{"compound": "tetragonal Ga₄GeSb₂Te", "space_group": "I-42m", "method": "r2SCAN+rVV10 and r2SCAN", "ν of the strongest IR band [cm⁻¹]": 220, "maximum IR mode intensity [km/mol]": 282, "total intensity of the IR-active modes [km/mol]": 921, "highest polar LO phonon frequency [cm⁻¹]": 278}
{"compound": "alpha-PbO2-type germanium(IV) oxide", "system": "hydrogen interstitial (Hᵢ)", "method": "r2SCAN with HSE06 band edges", "E(+1/0) - E_VBM [eV]": 3.96, "E_CBM - E(+1/0) [eV]": 0.02}
{"compound": "trigonal Yb₂O₂(CN₂)", "space_group": "P-3m1", "method": "r2SCAN shifted to the HSE06 gap", "n∞": 1.89, "optical permittivity ε_opt": 3.56, "index of refraction n for 589 nm light": 1.92, "birefringence in the long-wavelength limit": 0.279, "birefringence value (Δn) at λ = 589 nm": 0.298, "Abbe number Vd": 40}
{"compound": "SbSe2", "system": "Te substituting for Se (3-fold site) in a sheet, 1 in 48", "method": "r2SCAN", "electron affinity (EA) [eV]": 3.93}
{"compound": "orthorhombic K₂TlNpO₅", "space_group": "Immm", "method": "r2SCAN", "formation energy relative to the convex hull [meV atom⁻¹]": 98, "cohesive energy [eV per atom]": 4.67, "mass density [g/cm3]": 6.00, "energy of formation including the spin-orbit interaction [eV per atom]": -2.205}
{"compound": "monoclinic RbErP₂O₇", "space_group": "P2₁/c", "method": "r2SCAN", "principal component of the electric field gradient at the rubidium site [×10²¹ V/m²]": -3.35, "ηQ(Rb)": 0.13, "absolute value of eQV_zz/h at the rubidium nucleus [MHz]": 10.8, "frequency of the uppermost Rb NQR line [MHz]": 5.42}
{"compound": "orthorhombic V₂Pd₃ (001)", "space_group": "Cmcm", "system": "d_slab = 6.5 Å", "method": "r2SCAN", "γ_surf [J/m2]": 1.48}
{"compound": "C16H11Cl4CsO6", "space_group": "P-1", "system": "holes", "method": "HSE06 with spin–orbit coupling", "remark": "The holes are so heavy that they may hop rather than move in bands, which the calculation assumes", "Seebeck coefficient at 300 K and a carrier concentration of 1e+18 cm⁻³ [μV/K]": 720, "Seebeck coefficient at 300 K and a carrier concentration of 1e+19 cm⁻³ [μV/K]": 522, "Seebeck coefficient at 300 K and a carrier concentration of 1e+20 cm⁻³ [μV/K]": 322, "Seebeck coefficient at 300 K and a carrier concentration of 1e+21 cm⁻³ [μV/K]": 116}
{"compound": "trigonal KScPuCl₆", "space_group": "P-31c", "method": "r2SCAN+rVV10", "magnitude of the spin contribution to the scandium magnetic moment in the presence of SOC [μB]": 0.24, "magnitude of the spin contribution to the plutonium magnetic moment in the presence of SOC [μB]": 5.05, "spin contribution to the total magnetic moment with SOC [μB per formula unit]": 5.86}
{"compound": "tetragonal AgAlSnSe₄", "space_group": "I-4", "system": "at a temperature of 600 K", "method": "r2SCAN+rVV10", "cubic anharmonicity of the forces at classical thermal amplitudes as a percentage of the harmonic term": 27, "percent 4-phonon contribution to τ⁻¹ of heat-carrying phonons": 29, "percentage contribution of tunneling to thermal conductivity": 12}
{"compound": "triclinic AuGeF₆", "space_group": "P-1", "method": "r2SCAN+rVV10", "formation energy relative to the convex hull [meV atom⁻¹]": 0.0, "cohesive energy [eV per atom]": 3.66, "mass density [g/cm3]": 6.20, "energy of formation including the spin-orbit interaction [eV per atom]": -2.013}
{"compound": "cubic SrCaMnWO₆", "space_group": "F-43m", "method": "HSE06", "largest absolute integrated magnetization in any Mn atomic sphere [μB]": 4.14}
{"compound": "triclinic CsPbInBrCl₅", "space_group": "P1", "method": "r2SCAN", "ΔE_mix vs. P312 CsPbInCl₆ and P312 CsPbInBr₆ [meV atom⁻¹]": -0.980}
{"compound": "Ba4Sn3O10", "space_group": "I4/mmm", "system": "Ba 3d core level, reference: barium, in space group 229", "method": "r2SCAN", "core-level binding energy referenced to the VBM [eV]": 777.81, "core-level ΔEb [eV]": -2.69, "initial-state term of the binding energy shift ΔEB [eV]": -4.55, "final-state part of the XPS binding energy shift [eV]": 1.86}
{"compound": "orthorhombic YSc₂Cu", "space_group": "Cmcm", "method": "r2SCAN", "mean atoms-in-molecules (AIM) charge on Y [e]": 1.20, "mean atoms-in-molecules (AIM) charge on Sc [e]": 0.84, "mean atoms-in-molecules (AIM) charge on Cu [e]": -2.87}
{"compound": "rhombohedral MgCd₄S₅", "space_group": "R3m", "method": "PET-MAD-S 1.6 (machine-learned potential)", "wavenumber of the lowest-lying optical phonon at the Brillouin zone centre (negative if imaginary) [cm⁻¹]": 28.84}